Computed values

Formula  Symmetry  Case  Method  Frequency below which heat is carried in 100 nm grains (50%) [cm-1]  Frequency below which heat is carried in 100 nm grains (90%) [cm-1]
Y3CuGeSe7  P6_3  at 300 K  r2SCAN meta-GGA  39  119